## Ca3TeSe2 (P-3m1), holes
HSE06 + SOC results
thermoelectric power at 600 K and a carrier density of 1e+18 cm⁻³: 513 μV K⁻¹
thermoelectric power at 600 K and a carrier density of 1e+19 cm⁻³: 318 μV K⁻¹
thermoelectric power at 600 K and a carrier density of 1e+20 cm⁻³: 142 μV K⁻¹
thermoelectric power at 600 K and a carrier density of 1e+21 cm⁻³: 49 μV K⁻¹

## Be2SnSiP4 (#82)
r2SCAN+rVV10 results
magnetic moment per atom: 0.00 Bohr magnetons per atom